MS2 gives HfTaAsP (P63mc) a volume of 17.5 Å³/atom.
r²SCAN predicts that Ba3UO6 (P21/c) has a nearest neighbours (U–O) of 2.08 Å and a nearest neighbours (Ba–O) of 2.61 Å.